orthorhombic sodium silver zinc fluoride (NaAgZnF₄) in Imma, no. 74, zinc-on-sodium antisite / r2SCAN with HSE06 band edges (remark: further charges may be stable) / transition level ε(+1/−1) measured from the VBM: 3.41 eV
TaRuSb in F-43m, interstitial H / HSE / transition level ε(+1/0) measured from the VBM: 1.29 eV / transition level ε(+1/0) measured down from the CBM: 0.00 eV
spinel ZnIn2O4 in Fd-3m, Mn on Zn's site / HSE / transition level ε(+3/+2) measured from the VBM: 0.46 eV / transition level ε(+3/+2) measured down from the CBM: 2.50 eV / transition level ε(+2/+1) measured from the VBM: 0.57 eV / transition level ε(+2/+1) measured down from the CBM: 2.38 eV / transition level ε(+1/0) measured from the VBM: 1.10 eV / transition level ε(+1/0) measured down from the CBM: 1.85 eV
zinc-blende ZnSe, tungsten-on-zinc substitution / HSE / transition level ε(+2/+1) measured from the VBM: 1.19 eV / transition level ε(+2/+1) measured down from the CBM: 1.23 eV / transition level ε(+1/0) measured from the VBM: 2.03 eV / transition level ε(+1/0) measured down from the CBM: 0.39 eV
tetragonal Rb₂K₂OI₂ in I4/mmm, no. 139, barium-on-rubidium substitution / r2SCAN+rVV10 with HSE06 band edges (remark: further charges may be stable) / transition level ε(+1/0) measured from the VBM: 2.03 eV
monoclinic K₃BAs₂ in C2/c, no. 15, germanium-on-arsenic substitution / r2SCAN+rVV10 with HSE06 band edges (remark: further charges may be stable) / transition level ε(0/−1) measured from the VBM: 1.43 eV / transition level ε(0/−1) measured down from the CBM: 0.68 eV
alpha-ZnSO₄, oxygen vacancy, 8d site (0.12, 0.07, 0.33) / r2SCAN with HSE06 band edges (remark: further charges may be stable; By its imaginary polar vibration the perfect crystal would distort at 0 K, and these numbers are for the undistorted form) / transition level ε(+2/0) measured from the VBM: 2.08 eV / transition level ε(+2/0) measured down from the CBM: 4.16 eV
orthorhombic cesium thulium zinc telluride (CsTmZnTe₃) in Cmcm, no. 63, thulium-on-zinc antisite / DD-RSH-CAM (remark: further charges may be stable; 4f levels left out) / transition level ε(+1/0) measured from the VBM: 2.01 eV / transition level ε(+1/0) measured down from the CBM: 0.45 eV
monoclinic calcium bismuth oxide (CaBiO₃) in P2₁/c, no. 14, bismuth vacancy, 2a position with (x, y, z) = (0, 0, 0) / r2SCAN with HSE06 band edges (remark: further charges may be stable; The perfect crystal gains by a distortion that a defect or a carrier set off in another calculation, so it is probably unstable at 0 K, and these numbers are for the undistorted form) / transition level ε(+3/−1) measured from the VBM: 0.64 eV / transition level ε(+3/−1) measured down from the CBM: 0.94 eV
SrZn2(AsO4)2 in P21/c, interstitial H / HSE / transition level ε(+1/−1) measured from the VBM: 3.65 eV / transition level ε(+1/−1) measured down from the CBM: 1.42 eV
tetragonal ZnGa₂SiAs₄ in I4̄2m, no. 121, silicon-on-gallium antisite / HSE / transition level ε(+1/0) measured from the VBM: 1.68 eV / transition level ε(+1/0) measured down from the CBM: 0.00 eV
CdP2 in Pna21, Ge on P's site, site 4a at 0.12 0.44 0.35 / r2SCAN with HSE06 band edges / transition level ε(+1/0) measured from the VBM: 0.09 eV / transition level ε(+1/0) measured down from the CBM: 2.03 eV / transition level ε(0/−1) measured from the VBM: 0.72 eV / transition level ε(0/−1) measured down from the CBM: 1.39 eV
monoclinic SrHg₂O₂Cl₂ in P2₁/c, no. 14, interstitial hydrogen atom / HSE (remark: further charges may be stable) / transition level ε(+1/0) measured from the VBM: 2.73 eV / transition level ε(+1/0) measured down from the CBM: 0.36 eV
trigonal yttrium scandium nitride (YSc₂N₃) in P3̄m1, no. 164, interstitial hydrogen atom / DD-RSH-CAM / transition level ε(+1/0) measured from the VBM: 0.92 eV / transition level ε(+1/0) measured down from the CBM: 0.00 eV
rhombohedral Ge₈Te₇Se in R3m, no. 160, nitrogen-on-tellurium substitution, 3a position with (x, y, z) = (0, 0, 0.27) / HSE / transition level ε(0/−1) measured from the VBM: 0.00 eV / transition level ε(0/−1) measured down from the CBM: 0.62 eV
M-HoTaO₄, oxygen vacancy, 8f (0.24, 0.47, 0.21) / r2SCAN with HSE06 band edges (remark: 4f levels left out) / transition level ε(+2/+1) measured from the VBM: 3.49 eV / transition level ε(+2/+1) measured down from the CBM: 2.23 eV / transition level ε(+1/0) measured from the VBM: 3.85 eV / transition level ε(+1/0) measured down from the CBM: 1.87 eV / transition level ε(0/−1) measured from the VBM: 5.11 eV / transition level ε(0/−1) measured down from the CBM: 0.61 eV
InO in I4/mmm, S on O's site / HSE / transition level ε(+2/0) measured from the VBM: 0.62 eV / transition level ε(+2/0) measured down from the CBM: 1.01 eV
rhombohedral GeSb₂Te₄, tellurium vacancy, multiplicity 6, Wyckoff letter c, fractional position 0, 0, 0.13 / DD-RSH-CAM (remark: further charges may be stable) / transition level ε(+2/0) measured from the VBM: 0.08 eV / transition level ε(+2/0) measured down from the CBM: 0.29 eV
BaGeSi3O9 in P-6c2, interstitial O / HSE (remark: further charges may be stable) / transition level ε(0/−2) measured from the VBM: 2.70 eV / transition level ε(0/−2) measured down from the CBM: 3.30 eV
rhombohedral NaSn₂(PO₄)₃ in R3̄c, no. 167, magnesium-on-sodium substitution / HSE / transition level ε(+1/−1) measured from the VBM: 4.05 eV / transition level ε(+1/−1) measured down from the CBM: 1.31 eV
orthorhombic yttrium selenide (Y₂Se₃) in Fddd, no. 70, arsenic-on-selenium substitution, 32h position, fractional coordinates 0.12, 0.37, 0.21 / DD-RSH-CAM / transition level ε(+3/+1) measured from the VBM: 0.53 eV / transition level ε(+3/+1) measured down from the CBM: 1.90 eV / transition level ε(+1/0) measured from the VBM: 0.86 eV / transition level ε(+1/0) measured down from the CBM: 1.56 eV / transition level ε(0/−1) measured from the VBM: 1.16 eV / transition level ε(0/−1) measured down from the CBM: 1.27 eV
monoclinic Ca₂Ge₃O₈ in C2/m, no. 12, lithium-on-calcium substitution / DD-RSH-CAM / transition level ε(+1/0) measured from the VBM: 2.02 eV / transition level ε(+1/0) measured down from the CBM: 4.85 eV / transition level ε(0/−1) measured from the VBM: 2.26 eV / transition level ε(0/−1) measured down from the CBM: 4.60 eV
InGaZnO4 in P2/m, Zn on Ga's site next to a vacancy of Ga, an ordered alloy / r²SCAN (remark: the host may rearrange around Zn_Ga–v_Ga(0); the host may rearrange around Zn_Ga–v_Ga(-1)) / transition level ε(0/−1) measured from the VBM: 0.74 eV
hexagonal sodium arsenide (Na₃As) in P6₃/mmc, no. 194, praseodymium-on-sodium substitution, Wyckoff position 4f (1/3, 2/3, 0.58) / r2SCAN with HSE06 band edges (remark: further charges may be stable; 4f levels left out) / transition level ε(+2/+1) measured from the VBM: 0.70 eV / transition level ε(+2/+1) measured down from the CBM: 0.04 eV / transition level ε(+1/0) measured from the VBM: 0.73 eV / transition level ε(+1/0) measured down from the CBM: 0.01 eV